We ran GGA-PBEsol on Zr2Ge in I4/mcm and found that its lowest zone-centre optic mode frequency (negative when imaginary) is 130.6 1/cm.

When BePbSb2 in I-42d ((100)-plane biaxial strain: +2%) is calculated with r²SCAN, the lowest zone-centre optic mode frequency (negative when imaginary) is 45.81 1/cm.

We ran MACE-MPA-0 (machine-learned potential) on LaTi2Al4 in I4/mmm and found that its lowest zone-centre optic mode frequency (negative when imaginary) is 100.5 1/cm.

We ran GGA-PBEsol on Ni2AuCd in P4/mmm (+1% uniaxial strain parallel to [100]) and found that its lowest zone-centre optic mode frequency (negative when imaginary) is 80.99 1/cm.

When LuNbN2 in P63/mmc is calculated with PET-MAD-S 1.6 (machine-learned potential), the lowest zone-centre optic mode frequency (negative when imaginary) is 88.09 1/cm.

We ran r²SCAN on molybdenum dinitride in P63/mmc (at a pressure of 10 GPa) and found that its lowest zone-centre optic mode frequency (negative when imaginary) is 160.2 1/cm, its orientation-averaged phonon thermal conductivity at 300 K is 144.8 W m-1 K-1, its κL (⊥ c, 300 K) is 136.8 W m-1 K-1, its κph ∥ c at 300 K is 160.8 W m-1 K-1 and its mean phonon thermal conductivity κph at 300 K, excluding phonon-isotope scattering is 212.0 W m-1 K-1.

When LaHBr2 in R3m is calculated with rVV10, the lowest zone-centre optic mode frequency (negative when imaginary) is 92.87 1/cm.

When Ta2TiSi3C6 in P3m1 (shear strain of +1.2% between the [0001] and [11-20] directions) is calculated with GGA-PBEsol, the lowest zone-centre optic mode frequency (negative when imaginary) is 45.53 1/cm.

We ran GGA-PBEsol on RbNaCdF6 in P312 (+3% shear strain between [11-20] and [0001]) and found that its lowest zone-centre optic mode frequency (negative when imaginary) is 42.69 1/cm.

We ran GGA-PBEsol on NaCrTiS4 in Cm and found that its lowest zone-centre optic mode frequency (negative when imaginary) is 29.88 1/cm.

We ran PET-OMat-S (machine-learned potential) on OsPdSb in F-43m and found that its lowest zone-centre optic mode frequency (negative when imaginary) is 156.5 1/cm.

When Sr3BeN2O in P4/mmm is calculated with GGA-PBEsol, the lowest zone-centre optic mode frequency (negative when imaginary) is 80.43 1/cm.